Simulation summary

[r2SCAN+rVV10] tetragonal Tl6SCl4 in P4/mnc: calculated bandgap = 1.8 eV
[HSE06 hybrid DFT] Ga2SiO5 in Pnnm: calculated bandgap = 5.4 eV